Simulation summary

trigonal As1 Ga3 N4 in P3m1 by GFN1-xTB (tight binding) → cell volume (Z = 1) 106.9 Å³
rhombohedral ordered MgS0.6Se0.4 in R3m by optB88-vdW → cell volume (hexagonal axes) 744.5 Å³, number of atoms in the cell 30
α-cristobalite SiO2 by PBE+D3 → cell volume 159.4 Å³, number of atoms in the cell 12
monoclinic Nb1 S4 Ti1 in P2/m by rev-vdW-DF2 → cell volume (Z = 1) 112.9 Å³
cubic Cu2 Na1 in Fd-3m by r2SCAN meta-GGA → cell volume 364.2 Å³, number of formula units Z 8
tetragonal Cs1 Hg2 Li3 S4 in I-4m2 by r2SCAN meta-GGA → cell volume 461.6 Å³, number of formula units Z 2
orthorhombic Al1 Ga2 N3 in C222 by GGA-PBEsol → cell volume (Z = 4) 265.5 Å³, volume per atom 11.06 Å³
ZrRhPdPt in Pmmm by r2SCAN+SOC → cell volume (Z = 1) 63.02 Å³
C15H17N3O5 in P21 by r2SCAN+rVV10 → cell volume (Z = 2) 720.8 Å³
tetragonal Ge1 La4 Se3 in I4/mmm by r2SCAN meta-GGA → cell volume (16 atoms) 466.9 Å³
rhombohedral Ge3 O16 Ti3 Zn4 in R32 by r2SCAN meta-GGA → cell volume (hexagonal axes) 1716 Å³, number of atoms in the cell 156
rock-salt ScN in Fm-3m by PET-OMat-S (machine-learned potential) → cell volume (Z = 4) 92.22 Å³
Pb3Ge2SeTe4 in R3m by GGA-PBEsol → cell volume (hexagonal axes) 876.2 Å³, number of formula units Z 3, volume per atom 29.21 Å³
kotulskite (PdTe) by rVV10 → cell volume (4 atoms) 90.98 Å³
orthorhombic Au1 In1 O1 in Cmme by MACE-MPA-0 (machine-learned potential) → cell volume 258.7 Å³, number of formula units Z 4
hexagonal As1 Si2 Ti6 in P-62m by r2SCAN meta-GGA → cell volume (9 atoms) 141.7 Å³